Calculated properties

Bi₂FeSnO₆ (P2₁/c), at 300 K / r²SCAN+U / 50% thermal conductivity accumulation frequency at 100 nm grain size 67 cm^-1 / 90% thermal conductivity accumulation frequency at 100 nm grain size 286 cm^-1
ZnScAlS₄ (Imma), at 300 K / r²SCAN / 50% thermal conductivity accumulation frequency at 100 nm grain size 70 cm^-1 / 90% thermal conductivity accumulation frequency at 100 nm grain size 191 cm^-1
CaBe₂N₂ (I4/mcm), at 300 K / r²SCAN / 50% thermal conductivity accumulation frequency at 100 nm grain size 250 cm^-1 / 90% thermal conductivity accumulation frequency at 100 nm grain size 588 cm^-1
zircon-type scandium orthophosphate (I4₁/amd), at 300 K / r²SCAN / 50% thermal conductivity accumulation frequency at 100 nm grain size 153 cm^-1 / 90% thermal conductivity accumulation frequency at 100 nm grain size 320 cm^-1